DFT results

When HgCdS2 (space group Pmn2_1) is calculated with PW91, the unit-cell volume is 213.0 Å³ and the number of formula units Z is 2.
We ran SG4 on Al2InN3 (space group P-3m1) and found that its cell volume (Z = 1) is 57.97 Å³ and its volume per atom is 9.661 Å³.
We ran GGA-PBEsol on Pb3Ge2Sn (space group Imm2) and found that its cell volume V (12 atoms) is 403.6 Å³.
When SbGaN2 (space group P3m1) is calculated with DFT-LDA, the unit-cell volume is 62.03 Å³, the number of atoms in the cell is 4 and the volume per atom is 15.51 Å³.